Calculated properties

DFT-r2SCAN predicts that rhombohedral F6MgPb (space group R-3) has a mean phonon frequency (Pb) of 141 cm-1, a mean phonon frequency (Mg) of 336 cm-1 and a mean phonon frequency (F) of 288 cm-1.
DFT-r2SCAN predicts that Ba2AlTaO6 (space group Fm-3m) has a mean phonon frequency (Ba) of 131 cm-1, a mean phonon frequency (Al) of 343 cm-1, a mean phonon frequency (Ta) of 185 cm-1 and a mean phonon frequency (O) of 425 cm-1.
r2SCAN+rVV10 predicts that Ag2ZnSnTe2S2 (space group Fmm2) has a mean phonon frequency of 139 cm-1, a Debye temperature of the mean phonon frequency of 266 K, a widest phonon gap of 37 cm-1, a zero point energy of 25.8 meV/atom and an isochoric specific heat at 298 K of 0.264 J/(g K).
r2SCAN+rVV10 gives trigonal In2Mg2Te5 (space group P-3m1) a mean phonon frequency (Mg) of 185 cm-1, a mean phonon frequency (In) of 116 cm-1 and a mean phonon frequency (Te) of 94 cm-1.
r2SCAN+rVV10 gives monoclinic InSbSe4 (space group P2/m) a mean phonon frequency (In) of 112 cm-1, a mean phonon frequency (Sb) of 134 cm-1 and a mean phonon frequency (Se) of 135 cm-1.
DFT-r2SCAN predicts that YPd2Si2 (space group I4/mmm) has a mean phonon frequency (Y) of 130 cm-1, a mean phonon frequency (Pd) of 129 cm-1 and a mean phonon frequency (Si) of 299 cm-1.
r2SCAN+U gives triclinic Fe2LaO6Sn (space group P1) a mean phonon frequency (La) of 125 cm-1, a mean phonon frequency (Fe) of 227 cm-1, a mean phonon frequency (Sn) of 202 cm-1 and a mean phonon frequency (O) of 409 cm-1.
r2SCAN+rVV10 predicts that rhombohedral Se3TeZn4 (space group R3m) has a mean phonon frequency (Zn) of 146 cm-1, a mean phonon frequency (Te) of 127 cm-1 and a mean phonon frequency (Se) of 158 cm-1.